PET-OMAD-S (machine-learned potential) gives RuZr (R-3m) a cell volume V (hexagonal axes) of 101.0 Å³ and a number of atoms in the cell of 6.
r²SCAN predicts that orthorhombic Ag5AuZn2 (Pbam) has a cell volume V (16 atoms) of 263.8 Å³ and a volume per atom of 16.49 Å³.
r²SCAN predicts that LuBeCrO4 (Pnma) has a cell volume V (28 atoms) of 292.6 Å³.
PET-MAD-S 1.6+D3(BJ) (machine-learned potential) gives monoclinic InGaN2 (Cm) a cell volume V of 318.1 Å³ and a number of formula units Z of 6.
RPBE gives cubic Cd2Re2O7 (Fd-3m) a cell volume V of 1139 Å³ and a number of formula units Z of 8.
r²SCAN gives monoclinic CuMn2(HAsO4)2(OH)2 (P21/c) a cell volume V (Z = 2) of 414.2 Å³.
BLYP predicts that LaNiO6Cl (P312) (remark: not the ground state; doubtful) has a cell volume V of 120.8 Å³ and a number of formula units Z of 1.
r²SCAN gives orthorhombic Sr2AgZn (Amm2) a cell volume V (Z = 2) of 252.9 Å³.
LDA gives triclinic InAl5N3P3 (P1) a cell volume V (Z = 1) of 182.5 Å³.
r²SCAN+rVV10 gives rhombohedral InGe3SbTe5 (R3m) a cell volume V (hexagonal axes, 30 atoms) of 858.6 Å³ and a volume per atom of 28.62 Å³.
r²SCAN+D3(BJ) gives triclinic Cd2MgZn3S6 (P1) a cell volume V of 258.4 Å³, a number of formula units Z of 1 and a volume per atom of 21.53 Å³.
GGA-PBEsol gives tetragonal Al5GaN6 (P4/mmm) a cell volume V (Z = 1) of 101.7 Å³.
revTPSS gives tetragonal Ag2AuIn (P4/mmm) a cell volume V of 71.11 Å³, a number of formula units Z of 1 and a volume per atom of 17.78 Å³.
PET-OMat-S (machine-learned potential) gives monoclinic GeHf2SnSi2N8 (Pm) a cell volume V of 195.8 Å³ and a number of formula units Z of 1.
r²SCAN gives tetragonal HfNi15Sn4 (P4/mmm) a cell volume V of 251.0 Å³ and a number of atoms in the cell of 20.
r²SCAN predicts that orthorhombic VMoN2 (Amm2) has a cell volume V of 148.8 Å³ and a number of formula units Z of 4.
r²SCAN gives monoclinic Cs2PtIrO4 (C2/m) a cell volume V (Z = 2) of 349.1 Å³ and a volume per atom of 21.82 Å³.
GGA-PBE gives SnP2S6 (R3) a cell volume V (hexagonal axes) of 736.8 Å³ and a number of atoms in the cell of 27.
r²SCAN+rVV10 gives trigonal MgZnTeS (P3m1) a cell volume V (4 atoms) of 101.8 Å³.
rSCAN gives rhombohedral GaAlN2 (R3m) a cell volume V (hexagonal axes) of 132.7 Å³ and a number of formula units Z of 3.
GGA-PBEsol gives tetragonal BaCoRhP2 (I-4m2) a cell volume V of 183.5 Å³ and a number of formula units Z of 2.
r²SCAN predicts that hexagonal Sn5W8O22 (P63/m) has a cell volume V of 965.3 Å³ and a number of atoms in the cell of 70.
r²SCAN+D3(BJ)-ATM gives monoclinic CI3F3Ge (C2/m) a cell volume V of 972.2 Å³ and a number of formula units Z of 4.
PBE0 gives orthorhombic potassium difluorophosphate (Pnma) a cell volume V (24 atoms) of 395.5 Å³.
PET-OMAD-S+D3(BJ) (machine-learned potential) predicts that Al2SnSe (I-42d) has a cell volume V (16 atoms) of 413.1 Å³.
RPBE predicts that rutile hafnium dioxide (P42/mnm) has a cell volume V of 78.91 Å³, a number of atoms in the cell of 6 and a volume per atom of 13.15 Å³.
PET-OMat-S (machine-learned potential) predicts that rhombohedral CSi7 (R3m) has a cell volume V (hexagonal axes, Z = 3) of 427.5 Å³.
optB88-vdW gives orthorhombic diarsenic trisulfide (Pnma) a cell volume V (Z = 4) of 445.9 Å³ and a volume per atom of 22.30 Å³.
GAM gives trigonal SrCa2Se3 (P-3m1) a cell volume V of 174.9 Å³ and a number of atoms in the cell of 6.
r²SCAN predicts that Sr2AlSbO5 (P-1) has a cell volume V (36 atoms) of 581.4 Å³.
PET-MAD-S 1.6 (machine-learned potential) predicts that orthorhombic In4Ga2P3Bi3 (Pmm2) has a cell volume V of 353.6 Å³, a number of formula units Z of 1 and a volume per atom of 29.47 Å³.
PET-OMAD-S (machine-learned potential) predicts that hexagonal BaFCl (P-6m2) has a cell volume V of 72.40 Å³ and a number of atoms in the cell of 3.